First-principles data

Q: What does r2SCAN give for ordered Sc2Se2.5S0.5 (No. 12)?
A: The shortest Sc–Se distance is 2.57 Å and the shortest Sc–S distance is 2.74 Å.

Task: estimate the r2SCAN+rVV10 result for UTl3Se3 (No. 11).
Answer: mean atoms-in-molecules (AIM) charge on Tl 0.45 e, mean atoms-in-molecules (AIM) charge on U 1.83 e and mean atoms-in-molecules (AIM) charge on Se -1.06 e

Task: estimate the r2SCAN result for LiNaS (No. 129) (at 600 K).
Answer: lattice contribution to the thermal conductivity along a within one grain of size 100 nm 1.9 W/(m K), intragrain lattice thermal conductivity along b for a grain size of 100 nm 1.9 W/(m K) and single-grain lattice thermal conductivity κ_l (c axis, 100 nm grain) 1.5 W/(m K)

Task: estimate the rev-vdW-DF2 result for Mn2CrI6 (No. 12) (-0.5% biaxial strain in the (001) plane).
Answer: maximum local spin moment 4.324 Bohr magnetons, elastic strain energy 0.331 meV atom⁻¹ and direction-averaged in-plane stress σ_ip (positive for tension) -0.298 GPa

Q: What does PET-OMat-S (machine-learned potential) give for In4PtIrSr2 (No. 38)?
A: The Hill-averaged shear modulus G_H is 22.88 GPa, the Young's modulus (Voigt–Reuss–Hill average) is 59.65 GPa, the Poisson's ratio from the Hill-averaged bulk and shear moduli is 0.303, the longitudinal wave speed c_L in a polycrystal is 3.094 km/s, the transverse elastic wave velocity in the polycrystal is 1.643 km/s and the Debye temperature (elastic) is 186.9 K.

Task: estimate the r2SCAN result for ZrGaO4 (No. 1).
Answer: ρ 5.18 g cm⁻³, signed distance to the hull of all other phases (positive above) 93 meV atom⁻¹ and cohesive energy 5.97 eV atom⁻¹

Task: estimate the r2SCAN result for Bi2OSe2 (No. 72).
Answer: bismuth 6s occupation number per atom 1.9, band center ε_6s − E_VBM of occupied Bi states -9.70 eV, bismuth 6p occupation number per atom 1.7, band center ε_6p − E_VBM of occupied Bi states -3.23 eV, oxygen 2p occupation number per atom 4.9 and band center ε_2p − E_VBM of occupied O states -3.32 eV

Q: What does r2SCAN give for PuCe3Sr4N8 (No. 166)?
A: The DOS effective mass m_d* of the conduction band is 5.5 mₑ, the CB effective density of states at 300 K is 3.2e+20 cm^-3, the energy of the next same-spin conduction band above the lowest conduction band is 0.00 eV, the spin splitting between the conduction band edges is 0.13 eV, the effective mass (holes) is 1.3 mₑ and the valence band DOS mass is 1.0 mₑ.

Task: estimate the r2SCAN result for a ZrY6O12(0001) slab (No. 148).
Answer: surface energy per unit area 0.90 J m-2

Q: What does PBEsol give for P_Se in Na2CsSbSe4 (No. 121) (1 in 16)?
A: The cell spin magnetic moment is 1 Bohr magnetons and the maximum local spin moment is 0.470 Bohr magnetons.

Task: estimate the r2SCAN+U result for SnZrMn2O6 (No. 146).
Answer: mean phonon frequency ⟨ω⟩ for Mn atoms 187 cm⁻¹, mean phonon frequency ⟨ω⟩ for Zr atoms 221 cm⁻¹, mean phonon frequency ⟨ω⟩ for Sn atoms 211 cm⁻¹ and mean phonon frequency ⟨ω⟩ for O atoms 415 cm⁻¹

Task: estimate the r2SCAN+rVV10 result for V2CrSe4S2 (No. 156).
Answer: ρ 4.88 g cm⁻³

Task: estimate the r2SCAN with HSE06 band edges result for interstitial Sn in Ruddlesden-Popper Sr2SnO4 (I4/mmm) (in the growth that favours it most) (remark: further charges may be stable).
Answer: energy of formation for net charge +4 with the electron chemical potential at the VBM -4.88 eV, energy of formation for net charge +3 with the electron chemical potential at the VBM -2.72 eV, energy of formation for net charge +2 with the electron chemical potential at the VBM -1.18 eV, energy of formation for net charge +1 with the electron chemical potential at the VBM 2.74 eV and energy of formation for net charge 0 with the electron chemical potential at the VBM 6.66 eV

Task: estimate the r2SCAN result for In5MgCa2 (No. 139).
Answer: calculated band gap E_g 0.00 eV

Task: estimate the r2SCAN result for Ta2SnSe4 (No. 44).
Answer: transport spin polarization (negative if minority spins dominate) 0.00 %, smallest unscreened plasma frequency for any polarisation direction 1.01 eV, maximum plasma frequency over all directions 3.00 eV, electron mean free path–resistivity product λρ_0 39.2 10⁻¹⁶ Ω m², ρλ along the best axis 21.2 10⁻¹⁶ Ω m² and ρλ along the worst axis 147.1 10⁻¹⁶ Ω m²

Q: What does r2SCAN give for CuPd4Cr (No. 123)?
A: The mean atomic volume is 14.2 Å³/atom.

Task: estimate the r2SCAN+rVV10 result for Hg2NaF8 (No. 12).
Answer: calculated band gap E_g 0.00 eV

Q: What does r2SCAN with HSE06 band edges give for La_Ca in Zn2CuCa2P3 (No. 194) (in the growth that favours it most)?
A: The ΔH_f (E_F = E_VBM + E_g/2) is 0.67 eV.

Q: What does HSE06 give for TiSmO3 (No. 62) (remark: 4f levels left out)?
A: The calculated band gap E_g is 2.00 eV.

Q: What does BLYP give for MoVNb2 (No. 225)?
A: The lowest zone-center optical phonon frequency (negative if imaginary) is 186.7 cm⁻¹.

Task: estimate the r2SCAN+rVV10 with HSE06 band edges result for H_i in Al2BiSe4 (No. 126).
Answer: zero-phonon transition energy for hole capture by the q = -1 defect 1.76 eV, relaxation energy E_rel (hole capture, initial charge -1) 1.14 eV, peak photon energy emitted if hole capture by the -1 charge state is radiative 0.63 eV and spectral width of the emission at T = 300 K (h⁺ capture, initial q = -1) 0.60 eV

Q: What does PBEsol give for InYSe3 (No. 62)?
A: The average electron effective mass is 0.34 mₑ.

Task: estimate the HSE06 result for Mn2Fe3WP6O24 (No. 146).
Answer: calculated band gap E_g 2.00 eV

Task: estimate the HSE06 result for Gd2ReO5 (P4/n).
Answer: calculated band gap E_g 2.05 eV

Task: estimate the r2SCAN + spin-orbit coupling result for NH4CdBr3 (No. 62).
Answer: magnitude of the valence-band spin splitting 0.00 meV, VB spin-splitting coefficient α 0.00 eV Å, conduction-band spin splitting 0.00 meV and linear spin-splitting coefficient of the conduction band 0.00 eV Å

Task: estimate the r2SCAN+rVV10 result for AgFe5Se2 (No. 99) (remark: the magnetic order is undecided).
Answer: total magnetic moment per atom 0.98 Bohr magnetons per atom

Task: estimate the r2SCAN result for Cr4GaMnS8 (No. 216) (remark: metallic, and in good metals electrons carry most of the heat).
Answer: ratio of bulk to shear moduli (K/G) 2.16, longitudinal sound velocity 5.97 km/s, shear sound velocity 3.20 km/s, average speed of sound 3.57 km/s, T_D 404 K and κ_L,min 1.0 W/(m K)

Q: What does r2SCAN+U give for TiScO3 (No. 148)?
A: The ∂E_g/∂p is -7.8 meV/GPa, the calculated ∂E_g/∂(ln V) is 1.52 eV, the calculated slope of the minimum direct gap vs. ln(V/V_0) is 1.10 eV, the logarithmic derivative of the magnetic moment with respect to volume is 0.27 and the modulus of hydrostatic compression is 196 GPa.

Task: estimate the HSE06 result for Zr3SBr7 (P3m1).
Answer: calculated band gap E_g 1.35 eV

Q: What does r2SCAN give for InYO3 (No. 62) (+0.8% biaxial strain in the (010) plane)?
A: The elastic strain energy is 1.274 meV atom⁻¹ and the direction-averaged in-plane stress σ_ip (positive for tension) is 1.959 GPa.

Q: What does r2SCAN+rVV10 with HSE06 band edges give for I on Te's site in CdTe (P6422)?
A: The (+1/0) thermodynamic transition level above the valence band edge is 0.92 eV and the (+1/0) thermodynamic transition level below the conduction band edge is 0.00 eV.
In experiments on CdTe (F-43m), the defect level below the conduction band is 14.8 meV (for I, donor, Te site, Hall effect).

Q: What does r2SCAN give for a wittichenite Cu3BiS3(010) slab (top layer CuS, then Cu)?
A: The outward displacement of the outermost S atoms relative to the slab centre is 0.22 Å and the outward displacement of the outermost Cu atoms relative to the slab centre is -0.68 Å.